{"compound": "CuCd2InSe4", "space_group": "Cm", "method": "r2SCAN+rVV10", "volume of the conventional unit cell (Z = 2) [Å³]": 419.7, "volume per atom [Å³]": 26.23}
{"compound": "K5TlBi4Se2S8", "space_group": "R-3m", "method": "r2SCAN+rVV10", "unit cell volume (hexagonal axes, Z = 3) [Å³]": 1626}
{"compound": "orthorhombic Hf₃Co₆B₃Si₂Ge", "space_group": "Fmm2", "method": "r2SCAN+rVV10", "unit cell volume [Å³]": 694.9, "number of atoms in the cell": 60}
{"compound": "BaSr3Si8", "space_group": "R32", "method": "DFT (PBE)", "unit cell volume (hexagonal axes) [Å³]": 865.1, "number of formula units Z": 3}